When GaSb₃O₆ [P1̄] is calculated with r2SCAN, the density ρ is 5.23 g/cm3, the signed distance to the hull of all other phases (positive above) is 43 meV per atom and the cohesive energy Ec is 4.29 eV per atom.
We ran r2SCAN on Cu15CdGa4 [P4/mmm] and found that its density ρ is 8.99 g/cm3, its signed distance to the hull of all other phases (positive above) is 27 meV per atom, its cohesive energy Ec is 3.60 eV per atom and its DOS(EF) is 0.29 per eV per atom.
Experimentally, Ba4OCl6 (P63mc) has a density of 3.98 g/cm³ (single crystal, directly measured density, direct density measurement). When Ba₄OCl₆ [P6₃mc] is calculated with r2SCAN, the density ρ is 3.91 g/cm3, the signed distance to the hull of all other phases (positive above) is -40 meV per atom and the cohesive energy Ec is 4.69 eV per atom.
When Be₂Zn₂TeSe₃ [C2] is calculated with HSE06, the density ρ is 5.030 g/cm3, the average nearest-neighbor distance is 2.325 angstrom, the length of lattice vector a is 12.22 angstrom, the cell parameter along the b axis is 5.561 angstrom, the unit-cell edge length c is 5.571 angstrom and the lattice angle β of the conventional cell is 116.5 degrees.
We ran r2SCAN on La₈CoNi₂Rh [P2/m] (remark: elastically unstable) and found that its density ρ is 6.25 g/cm3.
We ran r²SCAN+rVV10 on amorphous indium hafnium tin tungsten oxide (In₀.₄₇Hf₀.₂₇Sn₀.₁₉W₀.₀₇O₁.₈₃₅) (remark: a learned potential made the glass) and found that its density ρ is 7.48 g/cm3.
We ran r²SCAN+U on TiIrF₅ [P1̄] and found that its density ρ is 5.52 g/cm3 and its signed distance to the hull of all other phases (positive above) is 74 meV per atom.
We ran r²SCAN+D4 on GeI₂ [P3̄m1] and found that its density ρ is 4.97 g/cm3 and its signed distance to the hull of all other phases (positive above) is -26 meV per atom.
When Ca3LaCd4Si4 [C2/m] is calculated with r2SCAN, the density ρ is 4.759 g/cm3, the average nearest-neighbor distance is 2.812 angstrom, the length of lattice vector a is 18.12 angstrom, the cell parameter along the b axis is 4.496 angstrom, the unit-cell edge length c is 7.768 angstrom and the lattice angle β of the conventional cell is 115.1 degrees.
When RaCu₂O₂ [I4₁/amd] is calculated with r2SCAN, the density ρ is 7.32 g/cm3, the signed distance to the hull of all other phases (positive above) is -19 meV per atom and the cohesive energy Ec is 4.41 eV per atom.
We ran r2SCAN on MnCo [Cmme] and found that its density ρ is 7.73 g/cm3.
When La₃YMn₄Si₄ [P4mm] is calculated with r2SCAN, the density ρ is 5.39 g/cm3, the signed distance to the hull of all other phases (positive above) is 10 meV per atom, the cohesive energy Ec is 4.57 eV per atom and the DOS(EF) is 0.27 per eV per atom.
We ran r2SCAN on BaCuAlSi2S7 [P61] and found that its density ρ is 3.20 g/cm3 and its cohesive energy Ec is 4.44 eV per atom.
We ran optB86b-vdW on Rb2RuNOF5 [I4mm] and found that its density ρ is 4.06 g/cm3 and its signed distance to the hull of all other phases (positive above) is 16 meV per atom.
When ScAl₁₈N₁₇ [P3m1] is calculated with r2SCAN, the density ρ is 3.22 g/cm3, the signed distance to the hull of all other phases (positive above) is 63 meV per atom, the cohesive energy Ec is 5.69 eV per atom and the DOS(EF) is 0.03 per eV per atom.
We ran r²SCAN+U on K₂Ni₂O₃ [P2₁/c] and found that its density ρ is 3.94 g/cm3 and its signed distance to the hull of all other phases (positive above) is 113 meV per atom.
When CaMnSi [P4/nmm] is calculated with r2SCAN, the density ρ is 3.29 g/cm3, the signed distance to the hull of all other phases (positive above) is -87 meV per atom, the cohesive energy Ec is 3.86 eV per atom and the DOS(EF) is 0.03 per eV per atom.
When BaTb₂PdO₅ [Pnma] is calculated with PBEsol, the density ρ is 8.34 g/cm3.
As measured, AgGaS2 (chalcopyrite, I-42d) has a density of 4.72 g/cm³ (X-ray). We ran r2SCAN on AgGaS2 [Cc] and found that its density ρ is 4.667 g/cm3, its average nearest-neighbor distance is 2.353 angstrom, its length of lattice vector a is 8.133 angstrom, its cell parameter along the b axis is 8.133 angstrom, its lattice angle β of the conventional cell is 128.0 degrees and its mean Ag-site bond distance (CN = 2) is 2.553 angstrom.
We ran r2SCAN on β-CaB₄O₇ and found that its density ρ is 3.35 g/cm3, its signed distance to the hull of all other phases (positive above) is 6 meV per atom and its cohesive energy Ec is 6.69 eV per atom.
Experimentally, Co2P (Pnma) has a density of 7.55 g/cm³ (X-ray). When Co2P [Fm-3m] is calculated with PBEsol, the density ρ is 7.47 g/cm3, the signed distance to the hull of all other phases (positive above) is -74 meV per atom and the DOS(EF) is 0.47 per eV per atom.
When Ti3Nb2Mn5 [P4/mmm] is calculated with r2SCAN, the density ρ is 7.22 g/cm3, the cohesive energy Ec is 4.37 eV per atom and the DOS(EF) is 0.63 per eV per atom.
We ran r2SCAN on La₂ZrPt₄Ge₃ [P4̄m2] and found that its density ρ is 11.2 g/cm3.
We ran r2SCAN on Sc₂ZnGa [Fm3̄m] and found that its density ρ is 5.057 g/cm3, its average nearest-neighbor distance is 2.884 angstrom, its length of lattice vector a is 6.661 angstrom and its mean Ga-site bond distance (CN = 8) is 2.884 angstrom.
When HfTi4N4 [I4/m] is calculated with r2SCAN, the density ρ is 7.18 g/cm3, the signed distance to the hull of all other phases (positive above) is 47 meV per atom, the cohesive energy Ec is 6.68 eV per atom and the DOS(EF) is 0.48 per eV per atom.
We ran r2SCAN on Ba₃AlO₅ [I4/mcm] and found that its density ρ is 5.66 g/cm3.
When MgV₄InN₂ [P6̄m2] is calculated with r2SCAN, the density ρ is 5.962 g/cm3, the average nearest-neighbor distance is 2.226 angstrom, the length of lattice vector a is 2.958 angstrom, the unit-cell edge length c is 13.63 angstrom and the mean V-site bond distance (CN = 3) is 1.997 angstrom.
We ran r²SCAN+rVV10 on a-AlZrON (32.6 at.% Al, 8.7 at.% Zr, 44.1 at.% O and 14.7 at.% N) (remark: a learned potential made the glass) and found that its density ρ is 3.82 g/cm3.
When amorphous Zn75Hf25 oxide is calculated with r²SCAN+rVV10 (remark: a learned potential made the glass), the density ρ is 6.88 g/cm3.
We ran a learned potential on a-SrSiTaON (21.4 at.% Sr, 14.8 at.% Si, 4.9 at.% Ta, 50.1 at.% O and 8.8 at.% N) and found that its density ρ is 4.399 g/cm3, its atomic density (N) is 64.545 atoms/nm³ and its average cation coordination number is 5.634.
When Zn₄TeSe₂S [I4̄2m] is calculated with r2SCAN, the density ρ is 5.17 g/cm3, the signed distance to the hull of all other phases (positive above) is 22 meV per atom and the cohesive energy Ec is 2.81 eV per atom.
We ran r2SCAN on KRbCa₂AsSb [P4mm] and found that its density ρ is 2.987 g/cm3, its average nearest-neighbor distance is 3.187 angstrom, its length of lattice vector a is 5.252 angstrom, its unit-cell edge length c is 8.092 angstrom and its mean K-site bond distance (CN = 14) is 4.049 angstrom.